Simulation summary

r2SCAN+rVV10 run on InSTe (space group P2₁/c) finished: frequency of the lowest-lying optical mode = -14 cm-1, frequency of the highest optical mode at the Γ point (LO–TO splitting included) = 322 cm-1